Computed values

Compound	Space group	System	Theory	Remark	Result
monoclinic potassium thorium sulfide K4ThS4	C2/m, monoclinic	-	DFT (r2SCAN)	-	enthalpy of formation -1.71 eV atom⁻¹
orthorhombic cesium rubidium silver fluoride CsRb2AgF4	Imm2, orthorhombic	-	DFT-PBEsol	-	highest zone-center phonon frequency of the computed cell 318.2 cm⁻¹
Mo7Ag	P4/mmm	neutral Mo-on-Ag antisite, 32-atom cell	mBEEF	-	density of states within about 0.4 eV of the Fermi energy 0.741 states/eV per atom
cubic Zr-Zn compound Zr6Zn23	Fm-3m, cubic	-	DFT (r2SCAN)	-	electronic DOS at the Fermi energy 0.47 per eV per atom
monoclinic lanthanum molybdenum oxide LaMoO4	C2/c, monoclinic	-	r2SCAN+U	-	me* 1.30 mₑ
Mg2RhPt	P4/mmm	-	DFT (r2SCAN)	-	electronic DOS at the Fermi energy 0.30 per eV per atom
tetragonal Sc-Mg-Ga compound Sc2MgGa2	P4/mbm, tetragonal	-	DFT (r2SCAN)	-	C11 134 GPa; C12 34.0 GPa; C13 65.7 GPa; C33 86.1 GPa; C44 77.3 GPa; C66 66.8 GPa
orthorhombic lithium barium bismuth antimonide Li2Ba2BiSb	Imma, orthorhombic	-	GW (G0W0@r2SCAN)	-	computed Eg (direct) 0.832 eV
orthorhombic molybdenum manganese aluminum arsenide MoMn3AlAs4	Pmn21, orthorhombic	-	r2SCAN+rVV10	-	enthalpy of formation -0.34 eV atom⁻¹
Fe(H2PO2)3	R-3	-	r2SCAN+rVV10	-	magnetic moment per atom 0.00 Bohr magnetons per atom
monoclinic Au2La6NS	P21/c, monoclinic	-	r2SCAN+rVV10	-	number of 2p electrons per nitrogen atom in filled states 3.9; DOS-weighted average of E − EF over occupied N 2p states -3.06 eV; number of 3p electrons per sulfur atom in filled states 4.4; DOS-weighted average of E − EF over occupied S 3p states -4.46 eV
TaVIrPt	Pmmm	-	DFT (r2SCAN)	-	C44 158 GPa; C55 210 GPa; C66 160 GPa
triclinic C16H12Ca3N2O16	P-1, triclinic	-	hybrid DFT (HSE06)	-	computed Eg 4.28 eV
Fd-3m HfMo2(111) on F-43m InSb(111)A	-	-	r2SCAN+rVV10	-	minimum atom–atom distance between film and substrate 2.79 Å
triclinic Hf12Te3S	P1, triclinic	biaxial ε∥ = +3.6%, (001) plane	DFT-PBEsol	-	cell volume per atom 21.6 Å3/atom
monoclinic Sr-Ga-Al compound Sr2Ga2Al3	C2/m, monoclinic	-	DFT (r2SCAN)	-	interband ε2 at 3 eV 14; interband ε2 at 5 eV 5.3
orthorhombic V-W compound V5W3	Cmmm, orthorhombic	-	DFT (r2SCAN)	-	electronic DOS at the Fermi energy 1.08 per eV per atom
Zn2Si2PSb3	C2	-	DFT-PBEsol	doubtful	static εr 17.1
amorphous La2O3	-	Co_La defect, arithmetic mean over sites	hybrid DFT (HSE06)	this method missed its lab check; a learned potential made the glass	unrelaxed charge transition level from E_VBM, +1 → 0 in the +1 geometry 1.91 eV; vertical (Franck–Condon) +1 → 0 transition level below the CBM 2.85 eV; unrelaxed charge transition level from E_VBM, 0 → -1 in the 0 geometry 3.12 eV; vertical (Franck–Condon) 0 → -1 transition level below the CBM 1.63 eV; unrelaxed charge transition level from E_VBM, -1 → 0 in the -1 geometry 0.59 eV; vertical (Franck–Condon) -1 → 0 transition level below the CBM 4.17 eV
tetragonal Fe-Co-Pt compound Fe2CoPt	P4/mmm, tetragonal	-	DFT (r2SCAN)	-	total DOS at the Fermi energy calculated with SOC 0.47 per eV per atom; binding energy per atom relative to free atoms (SOC included) 4.96 eV atom⁻¹
Zr2Ir2Ga	C2/c	-	DFT (r2SCAN)	-	computed Eg 0.00 eV
monoclinic sodium hydrosulfide (NaSH)	P21/m, monoclinic	p-type transport	HSE06 + spin-orbit coupling	-	S (300 K, doping 1e+18 cm⁻³) 670 uV/K; S (300 K, doping 1e+19 cm⁻³) 472 uV/K; S (300 K, doping 1e+20 cm⁻³) 283 uV/K; S (300 K, doping 1e+21 cm⁻³) 125 uV/K
Cs7Ga9S16	P2	-	r2SCAN+rVV10	-	enthalpy of formation -1.15 eV atom⁻¹
hexagonal Ti5Si3C	P63/mcm, hexagonal	-	DFT (r2SCAN)	-	Drude plasma frequency 3.14 eV; r.m.s. Fermi speed 3.06 ×10⁵ m/s; ρ0λ product 15.9 ×10⁻¹⁶ Ω m²; minimum unscreened plasma frequency 2.62 eV; maximum Drude plasma frequency 3.97 eV; resistivity × MFP along the best axis 10.7 ×10⁻¹⁶ Ω m²